Simulation summary

1. AlLaZn (space group P-6m2): DFT-HSE06 unit cell volume 72.19 Å³, number of formula units Z 1, volume per atom 24.06 Å³
2. SiSTe (space group R-3m): r²SCAN+D3(BJ) unit cell volume (hexagonal axes, Z = 6) 405.2 Å³, volume per atom 22.51 Å³
3. Mg2CdZn3O6 (space group P3m1): DFT-PBEsol unit cell volume (Z = 1) 121.2 Å³, volume per atom 10.10 Å³
4. CoRuSc4 (space group P4/mmm): DFT-r2SCAN unit cell volume 117.4 Å³, number of atoms in the cell 6, volume per atom 19.57 Å³